DFT results

hybrid DFT (HSE06) predicts that WAl4 (space group I4/m) has a unit cell volume (Z = 2) of 151.6 Å³.
DFT (r2SCAN) predicts that Zn8Co15ScS32 (space group R-3m) has a unit cell volume (hexagonal axes) of 2686 Å³, a number of atoms in the cell of 168 and a volume per atom of 15.99 Å³.
rVV10 predicts that Si2Te3 (space group R-3m) has a unit cell volume (hexagonal axes, Z = 3) of 408.3 Å³.
DFT (PBEsol) predicts that Ag3PO4 (silver(I) phosphate) (space group P-3m1) has a unit cell volume of 216.3 Å³ and a number of formula units Z of 2.
MACE-MPA-0 (machine-learned potential) gives Hg2MnPN4 (space group Fmm2) (remark: doubtful: it relaxed to a cell whose proportions differ from the given one's by over 8%) a unit cell volume (32 atoms) of 427.0 Å³.
MACE-MPA-0 (machine-learned potential) predicts that Ta2LiRbO6 (space group R3m) has a unit cell volume (hexagonal axes) of 395.4 Å³ and a number of formula units Z of 3.
DFT (r2SCAN) gives Sn2MgY2 (space group P4/mbm) a unit cell volume (10 atoms) of 264.2 Å³ and a volume per atom of 26.42 Å³.
r2SCAN+rVV10 gives MgPbSSe (space group Pm) a unit cell volume of 197.2 Å³ and a number of formula units Z of 2.